orthorhombic intermetallic Mn3Cu2Zn3 (Immm) / r2SCAN meta-GGA (remark: another spin order may be lower) / total magnetic moment 11.44 μB per formula unit
cubic rubidium fluoroborate (P-43m) / r2SCAN meta-GGA / net moment per formula unit 0.00 μB
monoclinic RbCoS2O8 (C2/m) / PBE+U / net magnetic moment per formula unit 0.00 μB
RbAmO2(CO3) (P63/mmc) / r2SCAN meta-GGA / magnetic moment 0.00 μB/formula unit
tetragonal Ru5B2P (I4/mcm) / r2SCAN meta-GGA / total spin moment per formula unit 0.00 μB
tetragonal Ba2ZnN2 (barium zinc nitride) (I4/mmm) / r2SCAN meta-GGA / net moment 0.00 μB/formula unit
orthorhombic BaSnN2 (barium tin nitride) (P212121) / r2SCAN+rVV10 / magnetic moment 0.00 μB per formula unit
rhombohedral LiErTe2 (lithium erbium telluride) (R-3m) / r2SCAN+rVV10 (remark: 4f moments left out) / magnetic moment per formula unit 0.00 μB
tetragonal LaOF (P4/nmm) / r2SCAN+rVV10 / net moment 0.00 μB per formula unit
hexagonal HfTi2CdC2 (hafnium titanium cadmium carbide) (P63/mmc) / r2SCAN meta-GGA / magnetic moment per formula unit 0.00 μB
rhombohedral intermetallic SrCa2Ni9 (R-3m) / WC / magnetic moment per formula unit 2.34 μB
tetragonal dimanganese antimonide (P4/nmm) / HSE06 hybrid DFT / magnetic moment 0.9 μB per formula unit